Nb6PtC4 in Cmcm / r2SCAN meta-GGA / states at the Fermi level 0.42 per eV per atom
Ba4Bi3 in I-43d, #220 / r2SCAN+rVV10 / computed band gap 0.0 eV
BaMn(CO3)2 in R-3 / r2SCAN+U / elastic constant (C11) 158 GPa / elastic constant (C12) 68.5 GPa / elastic constant (C13) 49.2 GPa / elastic constant (C33) 70.8 GPa / elastic constant (C44) 19.5 GPa / elastic constant (C14) 12.8 GPa
Cs2VMnF6 in Fm-3m, #225, with the lattice vectors of Rb2VMnF6 / PBEsol+U (remark: without LO-TO splitting) / top optical phonon 490 cm-1